{"compound": "Co1 Ga1 Pt2", "space_group": "P4/mmm", "method": "r2SCAN + spin-orbit coupling", "magneto-crystalline anisotropy energy density K_MCA [MJ/m³]": 8.73, "MAE [meV per magnetic atom]": 3.1}
{"compound": "Na3Cr2US6", "space_group": "C2/m", "method": "r²SCAN", "occupied S 3p band centre relative to E_F [eV]": -4.06}